{"formula": "hexagonal Ti4InC2S", "sg": "P-6m2", "xc": "r²SCAN", "energy of formation [eV/atom]": -1.11}
{"formula": "rhombohedral MoSe2", "xc": "r2SCAN+D4", "density [g/cm³]": 6.69, "energy above competing phases [meV/atom]": -237, "measured": "MoSe2 (2H, P63/mmc): density 6.9 g/cm³"}
{"formula": "cubic magnesium gallium nitride Mg3GaN", "sg": "Pm-3m", "xc": "r2SCAN with the coupling to phonons", "Sommerfeld coefficient γ in r2SCAN [mJ/(mol K²)]": 4.25}
{"formula": "Sn2(BO3)Cl", "sg": "P321", "xc": "r2SCAN+rVV10", "density [g/cm³]": 4.45, "energy above competing phases [meV/atom]": 24, "cohesive energy [eV/atom]": 5.10}